Calculations on Li6UO6 in R-3m with r2SCAN shifted to the HSE06 gap with spin–orbit coupling yield a refractive index at 589 nm (across c) of 1.82 and a refractive index at 589 nm (along c) of 1.74.
In experiments on V2O5 (Pmmn), the refractive index is 2.42. With r2SCAN shifted to the HSE06 gap, we obtain for B-V2O5 in C2/c, No. 15 a refractive index at 589 nm (at 35° from c) of 2.62, a refractive index at 589 nm (along b) of 2.94 and a refractive index at 589 nm (at 21° from a) of 3.29.
With r2SCAN+rVV10 shifted to the HSE06 gap, we obtain for HgICl2 in P-1, No. 2 a refractive index at 589 nm (along a) of 0.08, a refractive index at 589 nm (at 47° from b) of 1.75 and a refractive index at 589 nm (at 31° from c) of 2.14.
With r2SCAN shifted to the HSE06 gap, we obtain for Ta2Co2GaSb in I-42d a refractive index at 589 nm (across c) of 5.72 and a refractive index at 589 nm (along c) of 5.75.
Calculations on Be2YCsF8 in R32, No. 155 with r2SCAN shifted to the HSE06 gap yield a refractive index at 589 nm (across c) of 1.40 and a refractive index at 589 nm (along c) of 1.41.
With r2SCAN shifted to the HSE06 gap, we obtain for AgLiF4 in C2/c, No. 15 a refractive index at 589 nm (along b) of 1.64, a refractive index at 589 nm (nearly perpendicular to the ab plane) of 1.83 and a refractive index at 589 nm (at 3° from a) of 1.92.
Calculations on BaSF6 in C2 with r2SCAN shifted to the HSE06 gap yield a refractive index at 589 nm (along b) of 1.54, a refractive index at 589 nm (at 32° from c) of 1.59 and a refractive index at 589 nm (at 42° from a) of 1.66.
Calculations on InAu2AsSe4 in P1, No. 1 with r2SCAN+rVV10 shifted to the HSE06 gap yield a refractive index at 589 nm (at 53° from b) of 3.75, a refractive index at 589 nm (at 3° from a) of 4.63 and a refractive index at 589 nm (at 14° from c) of 4.70.
With r2SCAN+U shifted to the HSE06 gap, we obtain for Na2TlCrF8 in Cmmm a refractive index at 589 nm (along a) of 1.56, a refractive index at 589 nm (along b) of 1.46 and a refractive index at 589 nm (along c) of 1.56.